r2SCAN gives LaY2Tl3Se6 [C2/m] a volume of the unit cell (24 atoms) of 725.5 Å³ and a volume per atom of 30.23 Å³.
PBEsol gives Cd5HgO6 [C2/m] a unit-cell volume of 318.1 Å³ and a number of formula units Z of 2.
LDA gives RbAgInF6 [C2] a cell volume V (Z = 2) of 315.9 Å³ and a volume per atom of 17.55 Å³.
HSE06+D3(BJ) gives Sc3Br2ClI6 [Cm] a cell volume V (24 atoms) of 952.2 Å³.
r2SCAN gives KMg3ScSb4O15 [P-3] a volume of the conventional unit cell of 584.2 Å³ and a number of atoms in the cell of 48.
r2SCAN predicts that Sc2Ti3N6 [C2/m] has a conventional cell volume (Z = 2) of 241.3 Å³.
LDA gives fergusonite lanthanum niobate a unit cell volume of 316.8 Å³ and a number of atoms in the cell of 24.
PET-OMat-S (machine-learned potential) predicts that MgTiZnGa [Pmmm] has a unit-cell volume (Z = 1) of 65.68 Å³.
r2SCAN+rVV10 gives Cu2HgSnTe3S [Cm] a cell volume V of 438.7 Å³ and a number of formula units Z of 2.
PBE predicts that In4SbP3 [P-43m] has a conventional cell volume of 230.4 Å³ and a number of formula units Z of 1.
r2SCAN+U predicts that Cr6O11 [P-1] has a volume of the conventional unit cell of 327.8 Å³ and a number of atoms in the cell of 34.
HSE06 gives Bi2Si2O7 [C2/m] a unit-cell volume of 306.5 Å³ and a number of atoms in the cell of 22.
PBE gives PtPdSi [I-4m2] a unit-cell volume (Z = 2) of 94.53 Å³.
optB88-vdW gives LaIr3Ge2 [P6/mmm] a unit cell volume of 109.8 Å³, a number of formula units Z of 1 and a volume per atom of 18.30 Å³.
r2SCAN predicts that La2CrO2Se2 [P-1] has a cell volume (7 atoms) of 141.1 Å³.
r2SCAN gives Co2Ni [Pnma] a cell volume V of 127.0 Å³, a number of formula units Z of 4 and a volume per atom of 10.58 Å³.
WC predicts that ZrW2N3 [Immm] has a unit cell volume (12 atoms) of 128.5 Å³ and a volume per atom of 10.71 Å³.
WC gives La2NTe [P4/nmm] a conventional cell volume (Z = 2) of 207.8 Å³.
r2SCAN gives Zr4CoSi4 [C2/m] a conventional cell volume (Z = 2) of 298.9 Å³.
PBEsol predicts that Fe2AlO4 [Imma] (remark: not the ground state; doubtful: the run may have ended in a false, metastable or unconverged electronic or spin state) has a conventional cell volume of 282.9 Å³ and a number of formula units Z of 4.
MACE-MPA-0 (machine-learned potential) predicts that ordered Sn0.5Si0.5O2 [Cmmm] has a cell volume V of 122.6 Å³ and a number of atoms in the cell of 12.
rMS-RPBEl gives TaMnIr2 [I-4m2] (remark: not the ground state) a cell volume (Z = 2) of 116.0 Å³.
MACE-MPA-0 (machine-learned potential) gives Zr2Ti2NbN5 [Immm] a cell volume V of 220.7 Å³ and a number of formula units Z of 2.
HISS gives Ti2AlC [R-3m] a unit cell volume (hexagonal axes, 12 atoms) of 163.4 Å³.